First-principles data

Q: What does r2SCAN's bands with HSE06's correction to the gap (with spin-orbit coupling) give for K2CuVSe4 (space group Fddd) (temperature: 300, doping: 20)?
A: The theoretical band gap with spin-orbit coupling, negative for an overlap is 1.91 eV.